Task: estimate the DFT-r2SCAN result for Al<sub>2</sub>HfN (space group Immm, orthorhombic) (remark: without LO-TO splitting).
Answer: ω<sub>max</sub>(Γ) 470 cm⁻¹

Q: What does GW (G₀W₀@r2SCAN) give for YCu<sub>2</sub>BiO<sub>2</sub>Se<sub>2</sub> (space group Cmm2, orthorhombic) (external pressure of 15 GPa)?
A: The computed E<sub>gap</sub> is 2.2 eV.

Q: What does r2SCAN+rVV10 give for SrCaMgAs<sub>2</sub> (space group Cmc2<sub>1</sub>, orthorhombic) (600 K)?
A: The lattice thermal conductivity is 1.4 W m-1 K-1, the lattice contribution to thermal conductivity in the isotopically pure limit is 1.4 W m-1 K-1, the phonon thermal conductivity for a grain size of 100 nm is 1.2 W m-1 K-1, the thermal diffusivity due to phonons is 0.91 mm²/s, the volumetric specific heat at constant volume is 1.55 MJ/(m³ K) and the heat-capacity-weighted anharmonic linewidth-to-frequency ratio in percent is 3.3.

Task: estimate the DFT-r2SCAN result for HfNb<sub>3</sub>Pt<sub>4</sub>Si<sub>4</sub> (space group Pm, monoclinic).
Answer: volumetric mass density 12.16 g/cm^3, mean nearest-neighbor separation 2.502 Å, unit-cell parameter a 6.481 Å, cell length b 3.838 Å, unit-cell parameter c 7.412 Å and cell angle beta (conventional cell) 90.20 deg

Q: What does DFT-r2SCAN give for La<sub>2</sub>Pd<sub>2</sub>O<sub>7</sub> (space group Fd-3m, cubic) (remark: without LO-TO splitting)?
A: The ω<sub>max</sub>(Γ) is 575 cm⁻¹.

Q: What does DFT-r2SCAN give for Sr<sub>3</sub>Zr<sub>2</sub>Nb<sub>2</sub>O<sub>12</sub> (space group R-3m, rhombohedral)?
A: The bulk modulus B is 180 GPa.

Q: What does LDA+SOC give for Sr2PtH4 (space group I4/mmm) (+1% biaxial strain in the (001) plane)?
A: The lowest zone-centre optic mode frequency (negative when imaginary) is 88.06 cm⁻¹.

Task: estimate the DFT-r2SCAN result for La<sub>3</sub>Au<sub>3</sub>Zn<sub>8</sub> (space group C2/m, monoclinic).
Answer: width of the hyperbolic frequency range 0.00 eV and mean imaginary part of the interband dielectric function from 800 to 2500 nm 49

Q: What does r2SCAN+rVV10 give for Ta2NbWSe8 (space group Pmm2) (+4.5% biaxial strain in the (010) plane)?
A: The D(E) averaged from about 0.4 eV below to about 0.4 eV above E<sub>F</sub> is 0.565 states/eV per atom, the strain energy is 55.78 meV atom⁻¹ and the mean in-plane stress (negative in compression) is 8.420 GPa.

Q: What does DFT-PBEsol give for Ti<sub>3</sub>Au<sub>2</sub>NiInAl<sub>2</sub> (space group Amm2, orthorhombic)?
A: The lowest zone-centre optic mode frequency (negative when imaginary) is 68.67 cm⁻¹.

Q: What does r2SCAN+rVV10 shifted to the HSE06 gap give for NaTl<sub>2</sub>AgI<sub>4</sub> (space group P2/m, monoclinic)?
A: The refractive index n<sub>b</sub> at 589 nm is 2.44, the RI at 589 nm (along a) is 2.44 and the refractive index along c* at a wavelength of 589 nm is 2.59.

Task: estimate the DFT-r2SCAN result for SrPd<sub>6</sub>Sb<sub>4</sub> (space group P-6m2, hexagonal).
Answer: Re ε<sub>r</sub> at 633 nm wavelength -6.1 and imaginary part of the relative permittivity at 633 nm 12

Task: estimate the DFT-r2SCAN result for TaVRh<sub>2</sub> (space group P4/mmm, tetragonal).
Answer: bulk modulus B 234 GPa

Q: What does DFT-r2SCAN give for La2AgAu4Ga3 (space group P-4m2)?
A: The NN Au–Ga separation is 2.49 Å, the NN Ag–Au separation is 2.68 Å and the NN La–Au separation is 3.39 Å.

Task: estimate the r2SCAN+rVV10 shifted to the HSE06 gap result for InAlSe2 (space group Cm).
Answer: refractive index (589 nm, 37° from c) 3.25, refractive index n at 48° from [100] (λ = 589 nm) 3.99 and refractive index n<sub>b</sub> at 589 nm 4.19

Task: estimate the DFT-HSE06 result for holes trapped by the film itself in O-Te glass (33.3 at.% Te, balance O) (average over sites) (remark: this method missed its lab check; a learned potential made the glass; often inside a band).
Answer: vertical defect level above E<sub>v</sub>, charge state +1 to +2 -0.16 eV and vertical defect level below E<sub>c</sub>, charge state +1 to +2 4.08 eV